First-principles data

At the r2SCAN+rVV10 level, C10H22Cl4N2Pd (P21/c) shows an energy above the convex hull of 67 meV per atom, an E_coh of 4.11 eV per atom and a volumetric mass density of 1.84 g/cc. According to DFT (r2SCAN), Gd2SeCl4 (C2/c) has an energy above the convex hull of 7 meV per atom, an E_coh of 4.74 eV per atom and a volumetric mass density of 5.08 g/cc. According to r2SCAN+rVV10, C26H36MnN2O14 (P-1) has a principal EFG component Vzz at the N site of -8.21 ×10²¹ V/m², an EFG asymmetry parameter η at the N site of 0.16, a magnitude of e²qQ/h at the N site of 4.06 MHz, a frequency of the uppermost N NQR line of 3.21 MHz, a principal EFG component Vzz at the Mn site of 2.87 ×10²¹ V/m² and an EFG asymmetry parameter η at the Mn site of 0.74. At the vdW-DF2 level, Sc2Au2C (R-3m) shows a computed bandgap energy of 0.00 eV.